With r2SCAN+rVV10, we obtain for Ag2IBr (I-42d) a zz component of the Br electric-field-gradient tensor in its principal axis system of 2.59 ×10²¹ V/m², a η_Q(Br) of 0.00, a Br quadrupolar coupling magnitude of 19.3 MHz and a maximum bromine nuclear quadrupole resonance (NQR) frequency of 9.67 MHz.

Calculations on RaSnCl6 (R-3) with DFT-HSE06 yield a mass density of 4.096 g cm⁻³, an average nearest-neighbour interatomic distance of 2.558 Å, a length of lattice vector a of 9.615 Å, a unit-cell parameter c of 8.469 Å and a mean distance between the Cl site and its first-shell neighbors of 2.441 Å.